First-principles data

Within MACE-MPA-0 (machine-learned potential), BaInSn4 (space group Immm) is found to have a bulk modulus of 33 GPa.